Computed values

| Compound | Space group | Method | Result |
|---|---|---|---|
| BaLa$_{3}$SbTe$_{3}$ | P4/mmm | r²SCAN+rVV10 | formation energy -1.81 eV atom⁻¹ |
| ordered Zr$_{0.5}$Ti$_{0.5}$Si$_{0.5}$Ge$_{0.5}$ | Pm | PET-OMat-S (machine-learned potential) | bulk elastic modulus 131 GPa |
| V$_{2}$SiO$_{5}$ | P$\bar{1}$ | DFT-HSE06 | theoretical minimum direct energy gap 3.04 eV |
| Fe$_{2}$NiAl$_{3}$ | P4/mmm | DFT-r2SCAN | electronic density of states near the Fermi level (within about 0.4 eV) 0.691 states/eV per atom; spin polarization ratio near the Fermi energy -56.96 %; maximum local spin moment 0.555 Bohr magnetons |